According to PET-OMat-S (machine-learned potential), Mg2YPd [Cmcm] has a unit cell volume (16 atoms) of 355.7 Å³.